First-principles data

Crystal	Symmetry	Functional	Result
Ti3CoNi2 intermetallic	P-3m1, #164	r2SCAN meta-GGA	energy above the convex hull 59 meV atom⁻¹; crystal binding energy relative to isolated atoms 5.03 eV per atom; electronic density of states at the Fermi level N(EF) 1.01 per eV per atom; unrenormalised electronic heat capacity coefficient 14.34 mJ/(mol K²); crystal density 6.59 g/cm3
MgCr2Pd8 intermetallic	C2/m, #12	r2SCAN meta-GGA	energy above the convex hull 17 meV atom⁻¹; crystal binding energy relative to isolated atoms 4.03 eV per atom; electronic density of states at the Fermi level N(EF) 0.78 per eV per atom; unrenormalised electronic heat capacity coefficient 20.1 mJ/(mol K²); crystal density 9.93 g/cm3
TiNbV intermetallic	P4/nmm, #129	r2SCAN meta-GGA	energy above the convex hull 68 meV atom⁻¹; crystal binding energy relative to isolated atoms 5.23 eV per atom; electronic density of states at the Fermi level N(EF) 1.01 per eV per atom; unrenormalised electronic heat capacity coefficient 7.14 mJ/(mol K²); crystal density 6.39 g/cm3
Ba2GeTe5	Cm	r2SCAN+rVV10	phonon entropy at 50 K 98.4 J/(mol K); phonon entropy at 100 K 201.6 J/(mol K); phonon entropy at 200 K 327.2 J/(mol K); phonon entropy at 298 K 404.0 J/(mol K); phonon entropy at 600 K 541.6 J/(mol K); phonon entropy at 1000 K 643.2 J/(mol K)
zirconium nickel germanide (Zr4NiGe)	I422, #97	PBEsol+DMFT	Sommerfeld coefficient 16.866 mJ/(mol K²)
ZrTaMn intermetallic	Imma, #74	r2SCAN meta-GGA	energy above the convex hull 41 meV atom⁻¹; crystal binding energy relative to isolated atoms 5.67 eV per atom; electronic density of states at the Fermi level N(EF) 0.55 per eV per atom; unrenormalised electronic heat capacity coefficient 3.90 mJ/(mol K²); crystal density 9.98 g/cm3; heat of formation with spin-orbit effects included -0.052 eV per atom
V2WFe intermetallic	Pmma, #51	r2SCAN meta-GGA	energy above the convex hull 65 meV atom⁻¹; crystal binding energy relative to isolated atoms 5.53 eV per atom; electronic density of states at the Fermi level N(EF) 0.69 per eV per atom; unrenormalised electronic heat capacity coefficient 6.52 mJ/(mol K²); crystal density 10.48 g/cm3; heat of formation with spin-orbit effects included -0.028 eV per atom
cadmium aluminum bismuth sulfide (CdAlBiS)	R3m, #160	r2SCAN meta-GGA	lowest zone-center optical phonon frequency (negative if imaginary) 40.94 cm⁻¹; αV/3 (300 K) 7.549 ×10⁻⁶ K⁻¹; CTE perpendicular to c at room temperature 8.517 ×10⁻⁶ K⁻¹; c-axis coefficient of thermal expansion (CTE) at room temperature 5.613 ×10⁻⁶ K⁻¹; macroscopic Grüneisen parameter at room temperature 0.827; isobaric heat capacity at room temperature 92.92 J/(mol K)